First-principles data

orthorhombic holmium copper germanide (Ho<sub>3</sub>Cu<sub>4</sub>Ge<sub>4</sub>) in #71
functional: r2SCAN
remark: 4f moments left out
net magnetic moment: 0.0 μB/atom

ThMnSnN in P21/m
functional: r2SCAN+rVV10
formation energy: -1.0 eV/atom